Within r2SCAN, zirconium silicon sulfide [P4/nmm] is found to have a vib. free energy (50 K) of 48 meV/atom, a vib. free energy (100 K) of 46 meV/atom, a vib. free energy (200 K) of 36 meV/atom, a vib. free energy (298 K) of 17 meV/atom, a vib. free energy (600 K) of -82 meV/atom and a vib. free energy (1000 K) of -271 meV/atom.

Nd2NiO4 [P42/ncm] was studied in r2SCAN+U, where its vib. free energy (50 K) equals 54 meV/atom, its vib. free energy (100 K) equals 52 meV/atom, its vib. free energy (200 K) equals 40 meV/atom, its vib. free energy (298 K) equals 20 meV/atom, its vib. free energy (600 K) equals -81 meV/atom and its vib. free energy (1000 K) equals -271 meV/atom.

CuScTe2 [C2/m] was studied in r2SCAN+rVV10, where its vib. free energy (50 K) equals 23 meV/atom, its vib. free energy (100 K) equals 17 meV/atom, its vib. free energy (200 K) equals -7 meV/atom, its vib. free energy (298 K) equals -43 meV/atom, its vib. free energy (600 K) equals -198 meV/atom and its vib. free energy (1000 K) equals -463 meV/atom.

Within r2SCAN, Sr2YMnS5 [Cmc21] is found to have a vib. free energy (50 K) of 32 meV/atom, a vib. free energy (100 K) of 28 meV/atom, a vib. free energy (200 K) of 9 meV/atom, a vib. free energy (298 K) of -21 meV/atom, a vib. free energy (600 K) of -155 meV/atom and a vib. free energy (1000 K) of -391 meV/atom.

Within r2SCAN, SrMg [Pm-3m] is found to have a vib. free energy (50 K) of 19 meV/atom, a vib. free energy (100 K) of 12 meV/atom, a vib. free energy (200 K) of -16 meV/atom, a vib. free energy (298 K) of -55 meV/atom, a vib. free energy (600 K) of -221 meV/atom and a vib. free energy (1000 K) of -501 meV/atom.

Within r2SCAN, rock-salt indium nitride is found to have a vib. free energy (50 K) of 52 meV/atom, a vib. free energy (100 K) of 50 meV/atom, a vib. free energy (200 K) of 39 meV/atom, a vib. free energy (298 K) of 19 meV/atom, a vib. free energy (600 K) of -82 meV/atom and a vib. free energy (1000 K) of -272 meV/atom.

lithium rubidium sulfate [P21/c] was studied in r2SCAN, where its vib. free energy (50 K) equals 83 meV/atom, its vib. free energy (100 K) equals 80 meV/atom, its vib. free energy (200 K) equals 67 meV/atom, its vib. free energy (298 K) equals 47 meV/atom, its vib. free energy (600 K) equals -46 meV/atom and its vib. free energy (1000 K) equals -222 meV/atom.

LaCu2O4 [I41/a] was studied in r2SCAN, where its vib. free energy (50 K) equals 60 meV/atom, its vib. free energy (100 K) equals 59 meV/atom, its vib. free energy (200 K) equals 49 meV/atom, its vib. free energy (298 K) equals 32 meV/atom, its vib. free energy (600 K) equals -59 meV/atom and its vib. free energy (1000 K) equals -236 meV/atom.

Within r2SCAN+rVV10, lanthanum(III) selenide [Pnma] is found to have a vib. free energy (50 K) of 22 meV/atom, a vib. free energy (100 K) of 17 meV/atom, a vib. free energy (200 K) of -8 meV/atom, a vib. free energy (298 K) of -44 meV/atom, a vib. free energy (600 K) of -199 meV/atom and a vib. free energy (1000 K) of -465 meV/atom.

zinc succinate [C2/c] was studied in r2SCAN, where its vib. free energy (50 K) equals 179 meV/atom, its vib. free energy (100 K) equals 177 meV/atom, its vib. free energy (200 K) equals 170 meV/atom, its vib. free energy (298 K) equals 158 meV/atom, its vib. free energy (600 K) equals 101 meV/atom and its vib. free energy (1000 K) equals -15 meV/atom.

Within r2SCAN, Ca3Cu2Zn2P4 [P-3m1] is found to have a vib. free energy (50 K) of 36 meV/atom, a vib. free energy (100 K) of 34 meV/atom, a vib. free energy (200 K) of 18 meV/atom, a vib. free energy (298 K) of -8 meV/atom, a vib. free energy (600 K) of -129 meV/atom and a vib. free energy (1000 K) of -349 meV/atom.

Within r2SCAN, B2 ZrRu [Pm-3m] is found to have a vib. free energy (50 K) of 32 meV/atom, a vib. free energy (100 K) of 29 meV/atom, a vib. free energy (200 K) of 13 meV/atom, a vib. free energy (298 K) of -15 meV/atom, a vib. free energy (600 K) of -141 meV/atom and a vib. free energy (1000 K) of -369 meV/atom.

terbium chromite [Pnma] was studied in r2SCAN+U, where its vib. free energy (50 K) equals 67 meV/atom, its vib. free energy (100 K) equals 66 meV/atom, its vib. free energy (200 K) equals 58 meV/atom, its vib. free energy (298 K) equals 43 meV/atom, its vib. free energy (600 K) equals -40 meV/atom and its vib. free energy (1000 K) equals -205 meV/atom.

Within r2SCAN, FeAl6 [Cmcm] is found to have a vib. free energy (50 K) of 48 meV/atom, a vib. free energy (100 K) of 46 meV/atom, a vib. free energy (200 K) of 36 meV/atom, a vib. free energy (298 K) of 16 meV/atom, a vib. free energy (600 K) of -84 meV/atom and a vib. free energy (1000 K) of -275 meV/atom.

Within r2SCAN, sanguite (potassium copper trichloride) [P21/c] is found to have a vib. free energy (50 K) of 26 meV/atom, a vib. free energy (100 K) of 21 meV/atom, a vib. free energy (200 K) of -2 meV/atom, a vib. free energy (298 K) of -37 meV/atom, a vib. free energy (600 K) of -186 meV/atom and a vib. free energy (1000 K) of -443 meV/atom.

Within r2SCAN+U, InCrVF6 [P312] is found to have a vib. free energy (50 K) of 49 meV/atom, a vib. free energy (100 K) of 45 meV/atom, a vib. free energy (200 K) of 30 meV/atom, a vib. free energy (298 K) of 6 meV/atom, a vib. free energy (600 K) of -107 meV/atom and a vib. free energy (1000 K) of -314 meV/atom.

LiCaSb [Pnma] was studied in r2SCAN, where its vib. free energy (50 K) equals 35 meV/atom, its vib. free energy (100 K) equals 31 meV/atom, its vib. free energy (200 K) equals 13 meV/atom, its vib. free energy (298 K) equals -16 meV/atom, its vib. free energy (600 K) equals -146 meV/atom and its vib. free energy (1000 K) equals -377 meV/atom.

NZP-type CsHf2(PO4)3 was studied in r2SCAN, where its vib. free energy (50 K) equals 87 meV/atom, its vib. free energy (100 K) equals 85 meV/atom, its vib. free energy (200 K) equals 75 meV/atom, its vib. free energy (298 K) equals 59 meV/atom, its vib. free energy (600 K) equals -24 meV/atom and its vib. free energy (1000 K) equals -185 meV/atom.

Within r2SCAN+rVV10, Sr3Si2As4 [C2/c] is found to have a vib. free energy (50 K) of 32 meV/atom, a vib. free energy (100 K) of 28 meV/atom, a vib. free energy (200 K) of 7 meV/atom, a vib. free energy (298 K) of -23 meV/atom, a vib. free energy (600 K) of -160 meV/atom and a vib. free energy (1000 K) of -401 meV/atom.

Rb2KCrF6 [I4/m] was studied in r2SCAN+U, where its vib. free energy (50 K) equals 41 meV/atom, its vib. free energy (100 K) equals 36 meV/atom, its vib. free energy (200 K) equals 18 meV/atom, its vib. free energy (298 K) equals -11 meV/atom, its vib. free energy (600 K) equals -138 meV/atom and its vib. free energy (1000 K) equals -366 meV/atom.

YF3 [P-3c1] was studied in r2SCAN, where its vib. free energy (50 K) equals 51 meV/atom, its vib. free energy (100 K) equals 49 meV/atom, its vib. free energy (200 K) equals 38 meV/atom, its vib. free energy (298 K) equals 19 meV/atom, its vib. free energy (600 K) equals -81 meV/atom and its vib. free energy (1000 K) equals -270 meV/atom.

Ba2(NO3)(OH)3 [P-62m] was studied in r2SCAN, where its vib. free energy (50 K) equals 124 meV/atom, its vib. free energy (100 K) equals 121 meV/atom, its vib. free energy (200 K) equals 108 meV/atom, its vib. free energy (298 K) equals 87 meV/atom, its vib. free energy (600 K) equals -8 meV/atom and its vib. free energy (1000 K) equals -183 meV/atom.

Within r2SCAN, Cs2MgH4 [I4/mmm] is found to have a vib. free energy (50 K) of 90 meV/atom, a vib. free energy (100 K) of 86 meV/atom, a vib. free energy (200 K) of 73 meV/atom, a vib. free energy (298 K) of 53 meV/atom, a vib. free energy (600 K) of -37 meV/atom and a vib. free energy (1000 K) of -208 meV/atom.

Cu2NiF5 [Cmcm] was studied in r2SCAN+U, where its vib. free energy (50 K) equals 43 meV/atom, its vib. free energy (100 K) equals 40 meV/atom, its vib. free energy (200 K) equals 25 meV/atom, its vib. free energy (298 K) equals 1 meV/atom, its vib. free energy (600 K) equals -114 meV/atom and its vib. free energy (1000 K) equals -325 meV/atom.